First-principles data

crystal & space group & functional & result \\
\hline
Nb$_{2}$P$_{5}$ & No. 62 & r2SCAN meta-GGA & colour CIELAB (L*) 73; colour CIELAB (a*) 0.00; colour CIELAB (b*) 0.00; colour CIELAB (C*) 0.00 \\
V6Ge2P & P-62m & r2SCAN meta-GGA & interband ε2 (3 eV) 17; interband ε2 (5 eV) 8.2 \\